DFT results

We ran r²SCAN on NaPt₅Ge₂ in Immm and found that its average QTAIM atomic volume of Na is 8.9 Å^3, its average QTAIM atomic volume of Pt is 20.1 Å^3 and its average QTAIM atomic volume of Ge is 13.4 Å^3.